DFT results

CaAs2 (space group P2_1/m), T/K = 300 by r2SCAN → median group velocity v_g of the heat carriers in the most thermally resistive direction 1.5 km/s, median τ_ph (heat carriers, lowest-κ direction) 12 ps
RuNiCaB2 (space group C2/c) by r2SCAN → shear modulus G 53 GPa, Young's modulus of elasticity 142 GPa
CoPt2Si (space group Fmmm) by PBEsol → average DOS within approximately ±0.2 eV of the Fermi level 0.575 states/eV per atom, near-E_F spin polarization -46.71 %, largest single-site spin moment (m_max) 0.884 Bohr magnetons
ZnCa2Sb2 (space group Cmc2_1) by r2SCAN+rVV10 → bulk modulus divided by modulus of rigidity 1.62, P-wave velocity V_P 3.96 km/s, transverse acoustic velocity 2.31 km/s, v_m 2.56 km/s, θ_Debye 252 K, κ_min 0.52 W m-1 K-1
FeTbGe2 (space group P2_1/m) by r2SCAN → ΔE_f -0.5 eV atom⁻¹
NiAl(110) on KCl(001) (rock salt structure) by r2SCAN+rVV10 with HSE06 band edges → n-type SBH 3.89 eV
PuPdBa2O6 (space group Fm-3m) by r2SCAN → convex hull distance ΔE_hull 36 meV per atom, E_coh per atom 5.36 eV atom⁻¹, D_calc 8.09 g/cc, E_form (SOC) -2.554 eV atom⁻¹
Mn3GeB (space group Pm-3m) by r2SCAN → D_calc 5.98 g/cc, E_coh per atom 4.03 eV atom⁻¹, total DOS at the Fermi energy 0.469 per eV per atom
GaAlSb2 (space group I-42d), Al on Ga's site, in the growth that favours it most by r2SCAN+rVV10 with HSE06 band edges → defect formation energy with E_F halfway between the VBM and CBM 0.01 eV
CoBa4I2O12 (space group R-3m) by HSE06 → calculated lowest direct bandgap 3.09 eV, calculated band gap with SOC 3.01 eV
GaTlGeF6 (space group C2) by r2SCAN → mean Bader charge on thallium atoms 0.92 e, mean Bader charge on gallium atoms 2.18 e, mean Bader charge on germanium atoms 1.54 e, mean Bader charge on fluorine atoms -0.77 e
Sc3AlO6 (space group R-3), (21-34) surface, ending in ScO over ScO2, from the bulk band edges by HSE06 → valence band maximum below the vacuum level 7.0 eV
orthorhombic Mo2C (110), 11.1 Å thick by HISS → average DOS within approximately ±0.2 eV of the Fermi level 0.406 states/eV per atom
AgY4Te2Se (space group P2/m) by r2SCAN+rVV10 → single-crystal elastic constant C11 106 GPa, single-crystal elastic constant C12 36.9 GPa, single-crystal elastic constant C13 54.7 GPa, single-crystal elastic constant C22 112 GPa, single-crystal elastic constant C23 55.6 GPa, single-crystal elastic constant C33 91.9 GPa
Pnma Cr3C2(001) on P21/c La2Si2O7(001) by r2SCAN+rVV10 (remark: this method failed a lab check: work of separation) → work of separation 1.77 J m-2
Ta5Mo10ZnGe5C12 (space group P31m) by r2SCAN → shear modulus G 116 GPa, Young's modulus of elasticity 300 GPa
CdHg2Cs3F9 (space group P-3m1) by HSE06 → calculated band gap 3.2 eV
GaCr2C (space group P6_3/mmc), Ba at infinite dilution by r2SCAN (remark: it replaces Cr; with a chemical potential of -0.17 eV for the replaced atom) → heat of solution with respect to the pure elemental solute 3.30 eV
β-GaNaO2 by r2SCAN → maximum longitudinal piezoelectric stress coefficient 1.03 C/m², largest longitudinal piezoelectric modulus d 16.4 pC/N, largest shear piezoelectric modulus d 24.7 pC/N, magnitude of the hydrostatic piezoelectric strain constant 4.7 pC/N, piezoelectric voltage constant g_33 maximized over crystal orientation 195 mV m/N, highest electromechanical coupling constant K² (thickness mode) 13.0 %
GaOsFeNb (space group F-43m) by r2SCAN → abs(m_spin) on Fe (SOC) 2.44 Bohr magnetons, abs(m_spin) on Os (SOC) 0.16 Bohr magnetons
Pt5Ir4Rh4 (space group I4/m) by r2SCAN → intraband plasma frequency 5.43 eV, Fermi-surface rms average of v_F 3.69 ×10⁵ m/s, resistivity–mean free path product (ρλ) 6.87 ×10⁻¹⁶ Ω m², lowest Drude plasma frequency 5.09 eV, maximum plasma energy ħω_p 5.58 eV, product of resistivity and electron mean free path along the most favourable axis 6.69 ×10⁻¹⁶ Ω m²
Al2Ru3Mo (space group Cmmm) by BEEF-vdW → average DOS within approximately ±0.2 eV of the Fermi level 0.384 states/eV per atom
TaBa2N3 (space group Cmcm) by r2SCAN → bulk modulus divided by modulus of rigidity 2.69, P-wave velocity V_P 4.23 km/s, transverse acoustic velocity 2.11 km/s, v_m 2.37 km/s, θ_Debye 255 K, κ_min 0.62 W m-1 K-1
Pd12Fe6N (space group R-3m) by r2SCAN → site-resolved magnetic moment (Fe) 3.23 Bohr magnetons, site-resolved magnetic moment (N) 0.17 Bohr magnetons